Simulation summary

Calculations on W3Se2Br12 in C2/m with r2SCAN+rVV10 yield a unit cell volume of 986.7 Å³, a number of formula units Z of 2 and a volume per atom of 29.02 Å³.
Calculations on Mg4Fe2TiO8 in I4/mmm with hybrid DFT (HSE06) yield a unit cell volume (30 atoms) of 306.3 Å³.
Calculations on Cs2AgBr2F2 in Cmce with r2SCAN+rVV10 yield a unit cell volume (Z = 4) of 788.8 Å³ and a volume per atom of 28.17 Å³.
Calculations on Sc4Ag3Rh in Im-3m with DFT (LDA) yield a unit cell volume of 284.4 Å³, a number of atoms in the cell of 16 and a volume per atom of 17.78 Å³.
Calculations on monoclinic HfO2 in P21/c with PET-OMat-S (machine-learned potential) yield a unit cell volume of 140.1 Å³ and a number of atoms in the cell of 12.
With DFT (PBEsol), we obtain for MgLaScIn in Imm2 a unit cell volume of 205.2 Å³ and a number of atoms in the cell of 8.
Calculations on CuAu-ordered InGaP2 with DFT (PBEsol) yield a unit cell volume of 90.58 Å³, a number of formula units Z of 1 and a volume per atom of 22.64 Å³.
Calculations on NbP in I41md with PET-OMAD-S (machine-learned potential) yield a unit cell volume of 124.6 Å³, a number of atoms in the cell of 8 and a volume per atom of 15.57 Å³.
With DFT (PBEsol), we obtain for TlAlPAs in P3m1 a unit cell volume (4 atoms) of 99.12 Å³.
Calculations on Y3PdZn3Ge2 in P-62m with r2SCAN+D3(BJ) yield a unit cell volume (Z = 1) of 172.9 Å³ and a volume per atom of 19.21 Å³.
With vdW-DF-cx, we obtain for TiIrHgAl in F-43m a unit cell volume of 254.3 Å³ and a number of atoms in the cell of 16.
Calculations on FeRuO4 in P2/c with DFT (r2SCAN) yield a unit cell volume of 122.4 Å³ and a number of formula units Z of 2.
With r2SCAN+D3(BJ), we obtain for Al2PSb in P-4m2 a unit cell volume (4 atoms) of 97.35 Å³.
With PBE+D3, we obtain for MgBr2 in P-3m1 a unit cell volume of 79.35 Å³ and a number of formula units Z of 1.
With vdW-DF-cx, we obtain for cubic PdSe2 a unit cell volume of 236.1 Å³ and a number of atoms in the cell of 12.
Calculations on Zn2Hg2STe3 in R3m with DFT (PBEsol) yield a unit cell volume (hexagonal axes) of 691.8 Å³, a number of atoms in the cell of 24 and a volume per atom of 28.82 Å³.
With hybrid DFT (HSE06), we obtain for BeP2 in I-42d a unit cell volume (12 atoms) of 169.4 Å³.
With SOGGA11, we obtain for Cd3HgSe3Te in Cm a unit cell volume (16 atoms) of 537.0 Å³ and a volume per atom of 33.56 Å³.
With DFT (r2SCAN), we obtain for BaCu2Ag in R-3m a unit cell volume (hexagonal axes) of 281.6 Å³, a number of atoms in the cell of 12 and a volume per atom of 23.47 Å³.
With DFT (PBEsol), we obtain for RuRh in P4/mmm a unit cell volume of 26.81 Å³ and a number of atoms in the cell of 2.
Calculations on MgGeV2O8 in P-4 with hybrid DFT (HSE06) yield a unit cell volume (12 atoms) of 249.0 Å³.
With DFT (r2SCAN), we obtain for Mo3WN8 in P-6m2 a unit cell volume of 113.6 Å³ and a number of formula units Z of 1.
With DFT (r2SCAN), we obtain for RuAl2 in I4/mmm a unit cell volume (Z = 2) of 82.22 Å³.
Calculations on GaAlPSb in Pmm2 with DFT (LDA) yield a unit cell volume of 95.17 Å³ and a number of formula units Z of 1.